Simulation summary

Formula  Space group  Functional  Remark  Result
ScNb2Al  Fm-3m  r²SCAN+rVV10  -  total magnetic moment 0.00 μB per formula unit
GaIrCa2O6  C2/m, monoclinic  BLYP  other calculations of this phase find no net moment  magnetic moment 1.78 μB per formula unit
Ca2HgSb2  Cmc21  r²SCAN+rVV10  -  magnetic moment per formula unit 0.00 μB
SnCu3  Pmma, orthorhombic  GGA-PBEsol  -  magnetic moment 0.00 μB per formula unit
Fe3VTi2  P-3m1, trigonal  WC  another spin order may be lower  net moment per formula unit 0.53 μB
NiMnBa2O6  P4/mmm, tetragonal  GGA-PBEsol  another spin order may be lower  magnetic moment 4.03 μB/formula unit
Cu3Sc2GaO6  P63/mcm  r²SCAN  -  total spin moment 0.00 μB/formula unit
Cu8HfMg3  P3m1, trigonal  revTPSS  -  net moment per formula unit 0.00 μB
VGaLi2O4  I-4, tetragonal  LDA+U  another spin order may be lower  net moment 2.0 μB/formula unit
antimony triselenide  R-3m, rhombohedral  HSE06+D3  -  total magnetic moment per formula unit 0.00 μB
PClF2  Pnma  r²SCAN+D4  -  net moment 0.00 μB/formula unit
GaPtIrLi  F-43m, cubic  GGA-PBEsol  -  total magnetic moment 0.00 μB per formula unit
Na4CO4  I-42m, tetragonal  HSE  -  magnetic moment 0.00 μB per formula unit
Pd5Rh2Fe4  C2/m, monoclinic  r²SCAN  -  magnetic moment 16.34 μB/formula unit
Pd3MgSb8  R-3, rhombohedral  r²SCAN  -  net magnetic moment 0.00 μB/formula unit
MnZn4S5  P3m1  GGA-PBEsol  other calculations of this phase find no net moment  net magnetic moment 5.0 μB per formula unit